C6H14F2MoN2O4 (space group C2/c) by HSE → calculated smallest valence-to-conduction band separation at the same k-point 4.36 eV, calculated band-gap energy (incl. SOC) 4.35 eV
Eu4NiTi3O12 (space group P-1) by HSE → calculated smallest valence-to-conduction band separation at the same k-point 0.22 eV
CmMnPO (space group P4/nmm) by HSE → calculated smallest valence-to-conduction band separation at the same k-point 1.72 eV, calculated band-gap energy (incl. SOC) 1.50 eV
CsK4Cl5 (space group Immm) by HSE → calculated smallest valence-to-conduction band separation at the same k-point 6.34 eV, calculated band-gap energy (incl. SOC) 6.28 eV